DFT results

Calculations on the (110) surface of FeSi (Pm-3m) (5.8 Å film) with r2SCAN meta-GGA yield a vacuum work function of 4.93 eV. Calculations on Te_In^{0} (site 1 of 2) in La2YIn3Te6 (C2/m, #12) (36 atoms per supercell, pure elements as reference) with HSE06 hybrid DFT (remark: doubtful: it includes the strain energy of another functional's geometry) yield an E_f of 1.31 eV. Calculations on La2Ag3Sn2 (C2/m, #12) with r2SCAN meta-GGA yield an average Bader charge of La of 1.46 e, an average Bader charge of Ag of -0.52 e and an average Bader charge of Sn of -0.68 e. With r2SCAN meta-GGA, we obtain for CsAc(CO3)2 (C2/c) an average Bader charge of Cs of 0.90 e, an average Bader charge of Ac of 2.44 e, an average Bader charge of C of 2.35 e and an average Bader charge of O of -1.34 e. Calculations on Ir3Te8 (R-3, #148) with r2SCAN meta-GGA yield a density of states N(E) averaged over approximately EF ± 0.4 eV of 0.319 states/eV per atom, a G_Hill of 55.50 GPa, a Young's modulus (Voigt–Reuss–Hill average) of 133.5 GPa, a C11 of 140.3 GPa, a C12 of 38.65 GPa and a C13 of 43.60 GPa. Calculations on ScRh2Pt (P4/mmm, #123) with r2SCAN meta-GGA yield a wavelength of the reflectance dip of 510 nm and a reflectance R(λ_dip) of 46 %. With r²SCAN+rVV10 with HSE06 band edges, we obtain for S_i in Ag3NbS4 (P-43m, #215) (under the most favorable growth conditions for the defect) (remark: further charges may be stable) an E_form at the VBM (q = 0) of 1.29 eV, an E_form at the VBM (q = -1) of 3.40 eV and an E_form at the VBM (q = -2) of 6.20 eV. Calculations on NaAgCuF5 (P-1) with r²SCAN+U yield a ΔHf of -1.94 eV/atom. With r2SCAN meta-GGA, we obtain for Hf substituting for Sc (site 1 of 2) in Sc8CuC4 (P-1) (1 in 16) a density of states N(E) averaged over approximately EF ± 0.4 eV of 0.733 states/eV per atom. With r²SCAN+rVV10 and r²SCAN, we obtain for Ca4BiSbO (I4mm) a maximum longitudinal piezoelectric coefficient e33* of 1.61 C/m2, a maximum longitudinal piezoelectric strain constant of 26.9 pC/N, a maximum piezoelectric strain constant in shear of 25.2 pC/N, a magnitude of the piezoelectric charge constant under hydrostatic pressure of 15.4 pC/N, a highest longitudinal piezoelectric coefficient g of 108 mV m/N and a largest squared thickness coupling factor of 14.9 %. Calculations on Sc16HfCo24Ir7 (C2/m) with r2SCAN meta-GGA yield a shear modulus of 51 GPa and a Young modulus of 138 GPa. Calculations on LiAuGa2Se4 (I-4) with r²SCAN shifted to the HSE06 gap yield a calculated blueshift of the absorption onset from the bandgap of 0.08 eV, an E_onset (direct absorption, α = 10/μm) of 2.82 eV, an absorption coefficient at 589 nm from direct transitions of 4.1 per μm and a theoretical maximum power conversion efficiency of a 0.5 μm thick solar cell from direct absorption of 25.8 %. Calculations on RuAgF6 (P-31c, #163) with evGW@r²SCAN yield a calculated Eg of 6.04 eV. Calculations on the In 3d5/2 photoelectron line of luzonite-type In0.25Ga0.75P with HSE06 hybrid DFT yield a core-level-to-VBM binding energy difference of 441.02 eV. With a dielectric-dependent hybrid+SOC, we obtain for the interface of KTaO3 with BiScO3 on KNbO3(001) (remark: this method failed a lab check: barrier for electrons) a band offset CBM(BiScO3) − CBM(KTaO3) of 0.540 eV. With r2SCAN meta-GGA, we obtain for Zn2Pt2SnO8 (Pm) a theoretical density of 8.70 g/cm³, a signed distance to the hull of all other phases (positive above) of 28 meV atom⁻¹ and an energy of cohesion of 4.31 eV/atom. With HSE06+SOC, we obtain for rhombohedral Sb2Se3 (R-3m) a relaxation-time-normalized electrical conductivity of the undoped crystal parallel to the a axis at 300 K of 0.014 ×10¹⁸ per Ω m s, a relaxation-time-normalized electrical conductivity of the undoped crystal parallel to the a axis at 600 K of 0.27 ×10¹⁸ per Ω m s, a relaxation-time-normalized electrical conductivity of the undoped crystal parallel to the a axis at 900 K of 1.1 ×10¹⁸ per Ω m s, a relaxation-time-normalized electrical conductivity of the undoped crystal parallel to the c axis at 300 K of 0.0091 ×10¹⁸ per Ω m s, a relaxation-time-normalized electrical conductivity of the undoped crystal parallel to the c axis at 600 K of 0.14 ×10¹⁸ per Ω m s and a relaxation-time-normalized electrical conductivity of the undoped crystal parallel to the c axis at 900 K of 0.50 ×10¹⁸ per Ω m s. With r²SCAN with HSE06 band edges, we obtain for Ta vacancy in Li4TaNb3O12 (R3) an ε(0/5-) − Ev of 2.43 eV and an Ec − ε(0/5-) of 2.60 eV. Calculations on La2FePd3As4 (P-4m2) with r2SCAN meta-GGA yield a shortest Pd–As bond length of 2.51 Å, a shortest Fe–As bond length of 2.55 Å and a shortest La–As bond length of 3.29 Å. With r2SCAN meta-GGA, we obtain for K2TiSi6O15 (P-1) a Fröhlich polaron constant α of conduction electrons of 16.3, a Fröhlich polaron coupling constant for holes of 9.04 and a mean polar LO phonon energy of 65 meV. Calculations on Pd4Se (P-421c, #114) with r2SCAN meta-GGA yield a product λ⟨ω²⟩ of EPC constant and mean square phonon frequency of 60.4 meV² and a r2SCAN logarithmically averaged phonon energy ħω_log, with the spin-orbit coupling correction if any of 11.7 meV. Calculations on the ScAl3N4(010) (Cm) [wurtzite (11-20)]/MoS2(0001) (R3m) heterojunction with r²SCAN+rVV10 with HSE06 band edges yield a band offset VBM(ScAl3N4) − VBM(MoS2) of -0.600 eV and a band offset CBM(ScAl3N4) − CBM(MoS2) of 3.03 eV. Calculations on Pd7Pt5 (Cm, #8) with r2SCAN meta-GGA yield a closest Pd–Pd contact distance of 2.76 Å, a closest Pt–Pt contact distance of 2.76 Å and a shortest Pd–Pt bond length of 2.77 Å. Calculations on CaIn(PO4)2 (C2/m, #12) with HSE06 hybrid DFT yield a calculated Eg of 0.00 eV.